Calculated properties

Calculations on NiSi(BO<sub>3</sub>)<sub>2</sub> (R-3, #148) with DFT-HSE06 yield a calculated min. direct gap of 5.93 eV.
With r²SCAN+rVV10 with HSE06 band edges, we obtain for a film of Sn(100) on rhombohedral trifluoride-type AlF<sub>3</sub>(01−12) a Schottky barrier to the conduction band of 1.41 eV.
Calculations on La<sub>2</sub>CuTiS<sub>5</sub> (Cmc2<sub>1</sub>, #36) (600 K) with DFT-r2SCAN yield an a-axis κ<sub>ph</sub> within one 100 nm crystallite of 1.7 W/(m·K), an intragrain lattice thermal conductivity along b for a grain size of 100 nm of 0.89 W/(m·K) and an intragrain lattice thermal conductivity along c for a grain size of 100 nm of 0.96 W/(m·K).
Calculations on C<sub>6</sub>H<sub>8</sub>Cl<sub>2</sub>N<sub>2</sub>Pd (P2/c, #13) with DFT-HSE06 yield a calculated band gap of 3.00 eV.
With DFT-r2SCAN, we obtain for AlMoO<sub>4</sub> (Cmmm, #65) a mean Mo spin moment together with the spin it induces in its surroundings of 0.64 μB.
Calculations on a (103) slab of Cr<sub>4</sub>Pd (I4/mmm, #139) with r²SCAN+rVV10 yield a specific surface energy of 2.35 J/m².
Calculations on HfZr<sub>2</sub>Ni (P4/mmm, #123) with HISS yield an average volume per atom of 19.5 Å^3/atom.
Calculations on K<sub>4</sub>(H<sub>6</sub>TeO<sub>6</sub>)(P<sub>4</sub>O<sub>12</sub>)·2H<sub>2</sub>O (C2/c, #15) with DFT-r2SCAN yield a minimum H–O interatomic distance of 0.98 Å, a minimum P–O interatomic distance of 1.48 Å, a minimum Te–O interatomic distance of 1.92 Å and a minimum K–O interatomic distance of 2.73 Å.